DFT results

At the rVV10 level, Mg₂SeIBr (C2/m) shows a unit cell volume of 538.4 Å³ and a number of formula units Z of 4. At the DFT-HSE06 level, BaMg₂Cu₂ (I4/mmm) shows a unit cell volume (Z = 2) of 245.3 Å³. According to DFT-r2SCAN, Sr₃Tm₂Si₅ (Cmcm) has a unit cell volume (40 atoms) of 1076 Å³. According to DFT-r2SCAN, NbMo₄PtAl₂ (Pm) has a unit cell volume (8 atoms) of 124.1 Å³. At the r2SCAN+rVV10 level, orthorhombic NH₃BH₃ shows a unit cell volume of 121.8 Å³ and a number of formula units Z of 2. According to optB88-vdW, MgGeNP (P3m1) has a unit cell volume of 69.87 Å³, a number of formula units Z of 1 and a volume per atom of 17.47 Å³. At the N12 level, Ti3Mo3IrCu (R3) shows a unit cell volume (hexagonal axes, 24 atoms) of 356.8 Å³ and a volume per atom of 14.87 Å³. According to MACE-MPA-0 (machine-learned potential), Sc₂FeAl₄Ge₂ (I4/mmm) has a unit cell volume (18 atoms) of 308.8 Å³.